DFT results

| Crystal | Symmetry | Theory | Remark | Result |
|---|---|---|---|---|
| Ga2MgSeTe3 | P1 | r2SCAN meta-GGA | signs depend on the cell's orientation | nonlinear optical coefficient d16 6.97 pm/V; nonlinear optical coefficient d23 -4.66 pm/V; nonlinear optical coefficient d12 -3.84 pm/V; nonlinear optical coefficient d33 2.54 pm/V |
| B2O3-II | - | r2SCAN meta-GGA | signs depend on the cell's orientation | nonlinear optical coefficient d33 0.99 pm/V; nonlinear optical coefficient d31 -0.73 pm/V; nonlinear optical coefficient d32 -0.60 pm/V |
| Ag5AuF4 | Cm | r2SCAN meta-GGA | signs depend on the cell's orientation | nonlinear optical coefficient d13 8.16 pm/V; nonlinear optical coefficient d11 7.48 pm/V; nonlinear optical coefficient d33 4.21 pm/V; nonlinear optical coefficient d12 -2.64 pm/V; nonlinear optical coefficient d31 -2.51 pm/V; nonlinear optical coefficient d32 2.17 pm/V |
| AgCaF6In | P42nm | r2SCAN meta-GGA | signs depend on the cell's orientation | nonlinear optical coefficient d31 -0.74 pm/V; nonlinear optical coefficient d33 0.20 pm/V |
| AgAlSiTe4 | I-4 | r2SCAN meta-GGA | signs depend on the cell's orientation | nonlinear optical coefficient d14 74.6 pm/V; nonlinear optical coefficient d31 -28.8 pm/V |
| KLaSiS4 | P21 | r2SCAN meta-GGA | signs depend on the cell's orientation | nonlinear optical coefficient d16 -1.49 pm/V; nonlinear optical coefficient d22 1.23 pm/V; nonlinear optical coefficient d23 -0.83 pm/V; nonlinear optical coefficient d14 0.09 pm/V |
| Al2Cu3GaSe6 | C2 | r2SCAN meta-GGA | signs depend on the cell's orientation | nonlinear optical coefficient d16 -17.9 pm/V; nonlinear optical coefficient d23 16.3 pm/V; nonlinear optical coefficient d14 -3.51 pm/V; nonlinear optical coefficient d22 -1.46 pm/V |
| Rb2Se2 | P-62m | r2SCAN meta-GGA | signs depend on the cell's orientation | nonlinear optical coefficient d11 0.34 pm/V |
| Co4CuGaS8 | F-43m | r2SCAN meta-GGA | signs depend on the cell's orientation | nonlinear optical coefficient d14 27.6 pm/V |
| Mg2P2Zn | P3m1 | r2SCAN meta-GGA | signs depend on the cell's orientation | nonlinear optical coefficient d33 24.5 pm/V; nonlinear optical coefficient d22 8.73 pm/V; nonlinear optical coefficient d31 2.25 pm/V |
| Hg2SnSiP4 | I-4 | r2SCAN meta-GGA | signs depend on the cell's orientation | nonlinear optical coefficient d14 196 pm/V; nonlinear optical coefficient d31 -42.0 pm/V |
| LiO4PRb2 | Cmc21 | r2SCAN meta-GGA | signs depend on the cell's orientation | nonlinear optical coefficient d31 1.01 pm/V; nonlinear optical coefficient d33 -0.86 pm/V; nonlinear optical coefficient d32 -0.34 pm/V |
| CdSe3Zn2 | Cc | r2SCAN meta-GGA | signs depend on the cell's orientation | nonlinear optical coefficient d33 28.1 pm/V; nonlinear optical coefficient d11 -21.2 pm/V; nonlinear optical coefficient d12 20.8 pm/V; nonlinear optical coefficient d32 -14.9 pm/V; nonlinear optical coefficient d31 -14.6 pm/V; nonlinear optical coefficient d13 0.37 pm/V |
| orthorhombic AlF6Li3 | - | r2SCAN meta-GGA | signs depend on the cell's orientation | nonlinear optical coefficient d32 0.01 pm/V; nonlinear optical coefficient d31 0.00 pm/V; nonlinear optical coefficient d33 0.00 pm/V |
| Ag2Al2SeTe3 | C2 | r2SCAN meta-GGA | signs depend on the cell's orientation | nonlinear optical coefficient d23 29.9 pm/V; nonlinear optical coefficient d14 22.6 pm/V; nonlinear optical coefficient d16 -21.3 pm/V; nonlinear optical coefficient d22 8.28 pm/V |
| SrCa(CO3)2 | Pmc21 | r2SCAN meta-GGA | signs depend on the cell's orientation | nonlinear optical coefficient d31 -0.96 pm/V; nonlinear optical coefficient d32 0.95 pm/V; nonlinear optical coefficient d33 0.24 pm/V |
| monoclinic Cu2S3Si | - | r2SCAN meta-GGA | signs depend on the cell's orientation | nonlinear optical coefficient d33 -24.1 pm/V; nonlinear optical coefficient d32 -18.1 pm/V; nonlinear optical coefficient d12 -15.7 pm/V; nonlinear optical coefficient d11 13.0 pm/V; nonlinear optical coefficient d13 -9.04 pm/V; nonlinear optical coefficient d31 -7.85 pm/V |
| B6Mg4O13 | I-43m | r2SCAN meta-GGA | signs depend on the cell's orientation | nonlinear optical coefficient d14 1.03 pm/V |
| O7Sm3Ta | C2221 | r2SCAN meta-GGA | signs depend on the cell's orientation | nonlinear optical coefficient d14 -0.16 pm/V |
| F2MoO2 | Pmc21 | r2SCAN meta-GGA | signs depend on the cell's orientation | nonlinear optical coefficient d33 -12.2 pm/V; nonlinear optical coefficient d31 -0.58 pm/V; nonlinear optical coefficient d32 0.31 pm/V |
| AsH6NO4 | I-42d | r2SCAN meta-GGA | signs depend on the cell's orientation | nonlinear optical coefficient d14 0.70 pm/V |
| FeNiSb2Ti2 | R3m | r2SCAN meta-GGA | signs depend on the cell's orientation | nonlinear optical coefficient d33 -197 pm/V; nonlinear optical coefficient d31 -52.5 pm/V; nonlinear optical coefficient d22 -42.5 pm/V |
| Al2MgSe2Te2 | C2 | r2SCAN meta-GGA | signs depend on the cell's orientation | nonlinear optical coefficient d16 17.5 pm/V; nonlinear optical coefficient d23 -15.5 pm/V; nonlinear optical coefficient d14 2.96 pm/V; nonlinear optical coefficient d22 2.58 pm/V |
| Cu2S4TaTl | Ama2 | r2SCAN meta-GGA | signs depend on the cell's orientation | nonlinear optical coefficient d31 22.7 pm/V; nonlinear optical coefficient d32 -16.1 pm/V; nonlinear optical coefficient d33 -4.46 pm/V |